First-principles data

Task: estimate the PBEsol result for trigonal NbVMo in P3m1.
Answer: cell volume 45.70 Å³ and number of atoms in the cell 3

Q: What does WC give for tetragonal Fe₄Pt in I4/m?
A: The cell volume (Z = 2) is 122.9 Å³.

Q: What does r2SCAN+rVV10 give for mitrofanovite Pt₃Te₄ in R-3m?
A: The cell volume (hexagonal axes, Z = 3) is 497.3 Å³.

Task: estimate the r²SCAN result for tetragonal Ti₅Ta₂FeCo₂ in P4/mbm.
Answer: cell volume 301.0 Å³ and number of formula units Z 2

Task: estimate the r²SCAN result for orthorhombic Y₇Co₆Al₅ in Pmn2₁.
Answer: cell volume 693.0 Å³, number of atoms in the cell 36 and volume per atom 19.25 Å³

Task: estimate the LAK result for InPS4 in I-4.
Answer: cell volume (12 atoms) 306.1 Å³

Q: What does r²SCAN give for monoclinic Li₂TiWO₆ in Pc?
A: The cell volume (Z = 2) is 208.2 Å³ and the volume per atom is 10.41 Å³.

Task: estimate the r²SCAN result for tetragonal Nb₂TcRhAs₂ in P-4m2.
Answer: cell volume 105.9 Å³ and number of atoms in the cell 6

Q: What does PET-OMAD-S+D3(BJ) (machine-learned potential) give for SbInSeTe2 in R3m?
A: The cell volume (hexagonal axes, 15 atoms) is 407.0 Å³.

Task: estimate the r2SCAN+rVV10 result for trigonal MgMn₂As₂ in P-3m1.
Answer: cell volume 96.30 Å³ and number of formula units Z 1

Task: estimate the r²SCAN result for Ag2ZnSnS4 in I-42m.
Answer: cell volume (16 atoms) 366.7 Å³ and volume per atom 22.92 Å³

Task: estimate the r²SCAN result for In2BiO5 in C2/c.
Answer: cell volume (Z = 4) 451.9 Å³

Q: What does r²SCAN give for monoclinic LaRhSi₂ in P2₁/m?
A: The cell volume is 153.1 Å³ and the number of formula units Z is 2.

Q: What does rMS-RPBEl give for tetragonal Ru₂NiSnSi₂ in P4/mmm?
A: The cell volume is 80.76 Å³ and the number of atoms in the cell is 6.

Q: What does r2SCAN+rVV10 give for tetragonal Cu₇S in P4/nmm?
A: The cell volume (Z = 2) is 203.0 Å³ and the volume per atom is 12.69 Å³.

Task: estimate the r2SCAN+rVV10 result for SiO2 in P2/m.
Answer: cell volume (48 atoms) 711.8 Å³ and volume per atom 14.83 Å³

Q: What does r²SCAN give for MgF2 in Pa-3?
A: The cell volume is 118.9 Å³ and the number of formula units Z is 4.

Task: estimate the r2SCAN+D3(BJ) result for trigonal Re₃S₄Te₂ in P3m1.
Answer: cell volume (9 atoms) 186.8 Å³

Task: estimate the r²SCAN result for Zr3Co in Pnma.
Answer: cell volume (16 atoms) 322.1 Å³

Q: What does r²SCAN give for cubic W₄NiGaS₈ in F-43m?
A: The cell volume (56 atoms) is 966.5 Å³.

Q: What does r2SCAN+U give for monoclinic CdNiF₄ in P2/c?
A: The cell volume is 153.4 Å³ and the number of formula units Z is 2.

Task: estimate the EAM (force field) result for orthorhombic TiCoAl in Cmcm (remark: doubtful: it relaxed to a cell whose proportions differ from the given one's by over 8%).
Answer: cell volume 180.7 Å³, number of formula units Z 4 and volume per atom 15.06 Å³

Q: What does PBEsol give for half-Heusler MgCuSb?
A: The cell volume is 234.5 Å³, the number of formula units Z is 4 and the volume per atom is 19.54 Å³.

Q: What does PBEsol give for Mo2O3 in R-3c?
A: The cell volume (hexagonal axes, 30 atoms) is 309.2 Å³.

Task: estimate the r2SCAN+rVV10 result for trigonal B₄As₃S₄ in P-3.
Answer: cell volume (44 atoms) 771.8 Å³ and volume per atom 17.54 Å³

Task: estimate the PET-OMat-S (machine-learned potential) result for HfPSe in Immm.
Answer: cell volume (12 atoms) 229.0 Å³

Task: estimate the LDA result for orthorhombic In₂Ga₂P₃As in Fmm2.
Answer: cell volume 724.6 Å³ and number of formula units Z 4

Q: What does PBE give for zinc-blende HgSe in F-43m?
A: The cell volume is 248.4 Å³ and the number of formula units Z is 4.

Q: What does PET-MAD-S 1.6 (machine-learned potential) give for rhombohedral AgCu in R-3m?
A: The cell volume (hexagonal axes) is 87.32 Å³ and the number of formula units Z is 3.

Q: What does r2SCAN+rVV10 give for monoclinic Co₂MnSe₆ in C2/m?
A: The cell volume (18 atoms) is 348.5 Å³ and the volume per atom is 19.36 Å³.

Task: estimate the PBEsol result for cubic LiPtIn₂ in Fm-3m.
Answer: cell volume (16 atoms) 275.4 Å³

Q: What does r²SCAN give for monoclinic NiRhCu in P2₁/m?
A: The cell volume (Z = 2) is 72.66 Å³.